Computed values

monoclinic Sn5Ba10Te14S6 (Pm) by r2SCAN+rVV10 → nearest neighbours (Sn–S) 2.42 Å, nearest neighbours (Sn–Te) 2.73 Å, nearest neighbours (Ba–S) 3.05 Å
triclinic C20H14ClNO3 (P-1) by r2SCAN+rVV10 → nearest neighbours (H–O) 1.00 Å, nearest neighbours (H–N) 1.01 Å, nearest neighbours (C–H) 1.08 Å, nearest neighbours (C–O) 1.24 Å, nearest neighbours (C–N) 1.37 Å, nearest neighbours (C–C) 1.38 Å
tetragonal AuPdTi2 (P4/mmm) by r2SCAN meta-GGA → nearest neighbours (Ti–Au) 2.83 Å, nearest neighbours (Ti–Pd) 2.83 Å
hexagonal Co2K3H9 (P6_3/mmc) by r2SCAN meta-GGA → nearest neighbours (Co–H) 1.50 Å, nearest neighbours (K–H) 2.77 Å
monoclinic Sn3Au8La3 (C2/m) by r2SCAN meta-GGA → nearest neighbours (Au–Sn) 2.66 Å, nearest neighbours (Au–Au) 2.77 Å, nearest neighbours (La–Au) 3.18 Å
V6Mn5Ir (Immm) by r2SCAN meta-GGA → nearest neighbours (V–Mn) 2.59 Å, nearest neighbours (V–Ir) 2.61 Å
SrCaS2 (P4/mmm) by r2SCAN+rVV10 → nearest neighbours (Ca–S) 2.93 Å, nearest neighbours (Sr–S) 2.93 Å
cubic ZnPdMg6Ba2 (Fm-3m) by r2SCAN meta-GGA → nearest neighbours (Mg–Pd) 2.55 Å, nearest neighbours (Mg–Zn) 2.66 Å, nearest neighbours (Ba–Mg) 3.68 Å
Y4HfRh5 (P4/mmm) by r2SCAN meta-GGA → nearest neighbours (Hf–Rh) 2.80 Å, nearest neighbours (Y–Rh) 2.92 Å
Rb3SrNp2O9 (P-3m1) by r2SCAN meta-GGA → nearest neighbours (Np–O) 1.96 Å, nearest neighbours (Sr–O) 2.47 Å, nearest neighbours (Rb–O) 3.05 Å
monoclinic Al2GaScO6 (C2/c) by r2SCAN meta-GGA → nearest neighbours (Al–O) 1.75 Å, nearest neighbours (Ga–O) 1.92 Å, nearest neighbours (Sc–O) 2.03 Å
trigonal CaSr2As2 (P-3m1) by r2SCAN+rVV10 → nearest neighbours (Sr–As) 3.05 Å, nearest neighbours (Ca–As) 3.28 Å
Cs2TeS3 (P21/c) by r2SCAN+rVV10 → nearest neighbours (Te–S) 2.34 Å, nearest neighbours (Cs–S) 3.45 Å
Ag2PdO2 (C2/m) by r2SCAN meta-GGA → nearest neighbours (Pd–O) 2.02 Å, nearest neighbours (Ag–O) 2.28 Å
orthorhombic Bi2PbTeO8 (Cmmm) by r2SCAN meta-GGA → nearest neighbours (Te–O) 1.92 Å, nearest neighbours (Pb–O) 2.05 Å, nearest neighbours (Bi–O) 2.31 Å
orthorhombic Ga5Pd5La2 (Pmmm) by r2SCAN meta-GGA → nearest neighbours (Pd–Ga) 2.61 Å, nearest neighbours (La–Pd) 2.96 Å